DFT results

sodium gold hydride Na3AuH4 (space group Pmn21); r2SCAN; unit-cell volume 233.0 Å³; number of formula units Z 2; volume per atom 14.56 Å³
intermetallic La2Mg16Al (space group R3m); r2SCAN; cell volume (hexagonal axes) 1384 Å³; number of atoms in the cell 57
C12H7Cl2NO6 (space group Pc); r²SCAN+rVV10; unit cell volume 607.0 Å³; number of formula units Z 2; volume per atom 10.84 Å³
sodium ruthenium oxide Na4RuO4 (space group P-1); r2SCAN; volume of the conventional unit cell 252.7 Å³; number of formula units Z 2; volume per atom 14.04 Å³
zinc aluminum gallium oxide Zn4AlGaO7 (space group P63/mmc); CHGNet 0.3.0+D3(BJ) (machine-learned potential); unit cell volume (26 atoms) 291.7 Å³
iridium germanide Ir3Ge (space group Fm-3m); r2SCAN; cell volume 234.1 Å³; number of formula units Z 4; volume per atom 14.63 Å³
zirconium tantalum nitride ZrTaN3 (space group P63cm); r2SCAN; unit cell volume 373.2 Å³; number of formula units Z 6; volume per atom 12.44 Å³
intermetallic NaBaCa (space group Imma); r²SCAN+rVV10; conventional cell volume (12 atoms) 589.7 Å³; volume per atom 49.14 Å³
intermetallic LaAuZn2Al (space group Imm2); PET-OMat-S (machine-learned potential); volume of the conventional unit cell (Z = 2) 206.2 Å³
intermetallic VFe4Ir15 (space group P4/mmm); r2SCAN; volume of the unit cell (Z = 1) 276.0 Å³; volume per atom 13.80 Å³
copper aluminum selenide CuAl2Se4 (space group I-42m); AM05; cell volume 322.3 Å³; number of formula units Z 2
MgHg2ZnTe4 (space group R3m); r2SCAN; conventional cell volume (hexagonal axes) 642.5 Å³; number of formula units Z 3
lanthanum gold antimonide LaAuSb2 (space group P4/nmm); r²SCAN+rVV10; unit-cell volume 214.2 Å³; number of atoms in the cell 8
intermetallic Sc4MgIr2Zn (space group R-3m); r2SCAN; unit cell volume (hexagonal axes) 430.3 Å³; number of atoms in the cell 24
w-boron monoarsenide; GFN1-xTB (tight binding); conventional cell volume (Z = 2) 52.26 Å³
Al4AsP3 (space group Amm2); PBE; volume of the conventional unit cell (16 atoms) 344.0 Å³; volume per atom 21.50 Å³
intermetallic SrCa2LaAu4 (space group R-3m); r2SCAN; unit cell volume (hexagonal axes, 24 atoms) 610.3 Å³
Mo4S5Se3 (space group Pm); LDA; volume of the conventional unit cell 215.5 Å³; number of formula units Z 1
intermetallic CoNiAl2 (space group P21); MEAM (force field); conventional cell volume 99.67 Å³; number of formula units Z 2
intermetallic Zr2PtPd (space group P21/m); r2SCAN; volume of the unit cell (Z = 2) 152.6 Å³
intermetallic ScCuZn11 (space group C2/m); r2SCAN; cell volume V (26 atoms) 375.2 Å³
S3Sb16Se21 (space group P-1); r²SCAN+rVV10; volume of the conventional unit cell 2206 Å³; number of formula units Z 2; volume per atom 27.57 Å³
FeB-type HfSi (space group Pnma); PET-OMAD-S (machine-learned potential); cell volume 133.8 Å³; number of formula units Z 4
indium orthoarsenate (InAsO4) (space group P21/c); r²SCAN+rVV10; unit cell volume (24 atoms) 295.7 Å³
intermetallic SrMg4Pd (space group Pmma); revTPSS; unit cell volume 296.2 Å³; number of formula units Z 2
LiCuSe (space group P4/nmm); r2SCAN; volume of the conventional unit cell 94.62 Å³; number of atoms in the cell 6
gold aluminum selenide AuAlSe2 (space group P3m1); PBE; volume of the unit cell 105.0 Å³; number of formula units Z 1
Cs2S5Si2 (space group P21/m); HSEsol; volume of the unit cell (36 atoms) 1207 Å³; volume per atom 33.54 Å³
SSeSn4Te2 (space group P-1); MACE-MPA-0 (machine-learned potential); unit cell volume (8 atoms) 235.7 Å³
praseodymium lutetium oxide PrLuO3 (space group Pnma); r2SCAN; volume of the conventional unit cell (20 atoms) 288.6 Å³
RbCdBiBr5Cl (space group P1); HSE06; unit cell volume (9 atoms) 348.4 Å³
ScNb3(PO4)6 (space group R3); r²SCAN+rVV10; unit-cell volume (hexagonal axes, Z = 3) 1444 Å³